Computed values

rocksalt lead sulfide, (110) face, 6.4 Å film
functional: WC
remark: doubtful: it includes the strain energy of another functional's geometry
surface energy σ: 0.75 J/m^2

ThPtSi (I4₁md), (110) face
functional: r2SCAN+rVV10
surface energy σ: 1.73 J/m^2

Zr₃Cu₄Ge₄ (Immm), (011) face
functional: r²SCAN
surface energy σ: 1.36 J/m^2

TiTaAl₄ (Amm2), (010) face, 3.9 Å film
functional: LDA
surface energy σ: 2.07 J/m^2